DFT results

crystal	space group	case	theory	result	lab value
CaF6V	R-3, no. 148	-	r²SCAN+U	density 2.83 g/cm³	-
Cl6Na3W	P2_1/c, no. 14	-	r²SCAN+rVV10	density 3.45 g/cm³; energy above competing phases 65 meV/atom; cohesive energy 3.63 eV/atom	-
F8Hg2LaNa	I422, no. 97	-	r2SCAN meta-GGA	density 6.74 g/cm³; energy above competing phases 19 meV/atom; cohesive energy 3.86 eV/atom	-
LaNiSn	Pnma, no. 62	-	r2SCAN meta-GGA	density 7.81 g/cm³; energy above competing phases -5 meV/atom; cohesive energy 4.60 eV/atom; states at Fermi level 0.69 per eV per atom	-
SiTeZr	P4/nmm, no. 129	-	GGA-PBE	density 5.86 g/cm³; energy above competing phases -37 meV/atom; cohesive energy 5.21 eV/atom; states at Fermi level 0.25 per eV per atom	density = 6.309 g/cm³ (tetragonal, X-ray density from lattice parameters)
AlF2FeO2	I4_1md, no. 109	-	r²SCAN+rVV10	density 4.17 g/cm³; cohesive energy 5.45 eV/atom	-
Al2W7	P-3m1, no. 164	-	r2SCAN meta-GGA	density 15.82 g/cm³; energy above competing phases 126 meV/atom; cohesive energy 6.94 eV/atom; states at Fermi level 0.65 per eV per atom	-
Hg2MoO4	Pnna	no spin	r²SCAN+rVV10	density 7.35 g/cm³; cohesive energy 4.03 eV/atom	-
Ca3O6U	R3, no. 146	-	r2SCAN meta-GGA	density 5.15 g/cm³; energy above competing phases 37 meV/atom; cohesive energy 6.26 eV/atom	-
B2KPt2	I4/mmm, no. 139	-	r2SCAN meta-GGA	density 8.00 g/cm³; cohesive energy 5.03 eV/atom; states at Fermi level 0.52 per eV per atom	-
AsRb3	P6_3/mmc, no. 194	-	GGA-PBEsol	density 3.288 g/cm³; mean distance to the nearest neighbour 3.495 Å; lattice constant a 6.026 Å; lattice constant c 10.64 Å; mean distance from the Rb site to its first shell of neighbours 3.824 Å	a = 6.05 Å (Na3As type)
F5LuMg	Pmma, no. 51	-	r2SCAN meta-GGA	density 5.06 g/cm³; energy above competing phases 96 meV/atom; cohesive energy 5.55 eV/atom	-
GeO8Si2Sn	Imm2, no. 44	-	GGA-PBEsol	density 5.572 g/cm³; mean distance to the nearest neighbour 1.805 Å; lattice constant a 6.165 Å; lattice constant b 6.316 Å; lattice constant c 5.748 Å; mean distance from Ge to its 6 nearest neighbours 1.901 Å	-
Ca3Lu	Pm-3m, no. 221	-	r2SCAN meta-GGA	density 3.14 g/cm³; energy above competing phases 177 meV/atom; cohesive energy 2.47 eV/atom; states at Fermi level 1.03 per eV per atom	-
alpha-NaVO3	C2/c	-	r2SCAN meta-GGA	density 2.93 g/cm³; energy above competing phases -45 meV/atom; cohesive energy 5.36 eV/atom	density = 2.91 g/cm³ (α, monoclinic, single crystal, calculated from measured cell, X-ray density)
BC4SSi4	P-3m1, no. 164	-	r²SCAN+rVV10	density 3.04 g/cm³; energy above competing phases 23 meV/atom; cohesive energy 6.28 eV/atom	-
AgCl6InRb2 double perovskite	Fm-3m, no. 225	-	r²SCAN+rVV10	density 3.65 g/cm³; energy above competing phases 1 meV/atom; cohesive energy 3.23 eV/atom	-
BaSb2O4	Pbcn	-	r²SCAN+rVV10	density 6.06 g/cm³; energy above competing phases 58 meV/atom; cohesive energy 4.71 eV/atom	-
PbI2	Pmma	-	r²SCAN+rVV10	density 5.85 g/cm³; energy above competing phases 136 meV/atom; cohesive energy 2.60 eV/atom	PbI2 (2H, P-3m1): density = 6.16 g/cm³; PbI2 (P-3m1): cohesive energy = 1.97 eV per atom
Rh2SnTi	I4/mmm, no. 139	-	r2SCAN meta-GGA	density 9.96 g/cm³; cohesive energy 5.49 eV/atom; states at Fermi level 0.382 per eV per atom	-
AsMnTc	Pnma, no. 62	-	r2SCAN meta-GGA	density 8.16 g/cm³; cohesive energy 4.36 eV/atom; states at Fermi level 0.37 per eV per atom	-
CoGe	Pnma, no. 62	-	r2SCAN meta-GGA	density 8.37 g/cm³; energy above competing phases -84 meV/atom; cohesive energy 4.41 eV/atom	CoGe (Ni3Sn4 type, C2/m): density = 8.24 g/cm³ (pycnometric)
CoNSc	P4/nmm, no. 129	-	r2SCAN meta-GGA	density 5.59 g/cm³; cohesive energy 5.74 eV/atom; states at Fermi level 0.417 per eV per atom	-
MnW	Pm-3m, no. 221	-	r2SCAN meta-GGA	density 14.29 g/cm³; energy above competing phases 272 meV/atom; cohesive energy 5.33 eV/atom; states at Fermi level 0.88 per eV per atom	-